Q: What does DFT (r2SCAN) give for Ca4RhAu3 intermetallic (R-3m)?
A: The energy above hull is 47 meV/atom, the cohesive energy is 3.70 eV/atom, the states at Fermi level is 0.51 per eV per atom, the unenhanced Sommerfeld coefficient is 9.52 mJ/(mol K²), the density is 7.89 g/cm³ and the formation energy with spin-orbit coupling is -0.697 eV/atom.

Q: What does DFT (r2SCAN) give for Zr6SnBi intermetallic (Pm-3)?
A: The energy above hull is 41 meV/atom, the cohesive energy is 5.29 eV/atom, the states at Fermi level is 1.30 per eV per atom, the unenhanced Sommerfeld coefficient is 24.56 mJ/(mol K²), the density is 7.99 g/cm³ and the formation energy with spin-orbit coupling is -0.316 eV/atom.

Task: estimate the r²SCAN+rVV10 result for Ba2TiAs3 (Cmcm).
Answer: energy above hull 0.0 meV/atom, cohesive energy 4.35 eV/atom, states at Fermi level 0.28 per eV per atom, unenhanced Sommerfeld coefficient 3.96 mJ/(mol K²) and density 5.36 g/cm³

Q: What does DFT (r2SCAN) give for Sc4IrPd2 intermetallic (R-3m)?
A: The energy above hull is 51 meV/atom, the cohesive energy is 5.33 eV/atom, the states at Fermi level is 0.37 per eV per atom, the unenhanced Sommerfeld coefficient is 6.16 mJ/(mol K²), the density is 7.14 g/cm³ and the formation energy with spin-orbit coupling is -0.838 eV/atom.

Q: What does r²SCAN+U give for A-site-ordered perovskite CeCr4Cu3O12?
A: The energy above hull is 1 meV/atom, the states at Fermi level is 0.12 per eV per atom, the unenhanced Sommerfeld coefficient is 5.6 mJ/(mol K²) and the density is 6.23 g/cm³.

Q: What does PBEsol+DMFT at 600 K with a fixed double counting give for alpha-AsRh2?
A: The magnetic ions' share of the states at the poorer edge of the gap by DMFT, taken as 0 if there is no gap or a wide band sets it is 0.00 % and the electronic heat capacity coefficient by DMFT is 2.7 mJ/(mol K²).

Q: What does DFT (r2SCAN) give for indium gallium aluminum oxide (InGaAl2O6) (C2/c)?
A: The vibrational entropy (50 K) is 10 J/(mol K), the vibrational entropy (100 K) is 37 J/(mol K), the vibrational entropy (200 K) is 102 J/(mol K), the vibrational entropy (298 K) is 163 J/(mol K), the vibrational entropy (600 K) is 305 J/(mol K) and the vibrational entropy (1000 K) is 424 J/(mol K).

Q: What does DFT (r2SCAN) give for samarium tin fluoride (SmSnF7) (P21/c)?
A: The vibrational entropy (50 K) is 19.8 J/(mol K), the vibrational entropy (100 K) is 69.3 J/(mol K), the vibrational entropy (200 K) is 161.1 J/(mol K), the vibrational entropy (298 K) is 232.2 J/(mol K), the vibrational entropy (600 K) is 374.4 J/(mol K) and the vibrational entropy (1000 K) is 486.0 J/(mol K).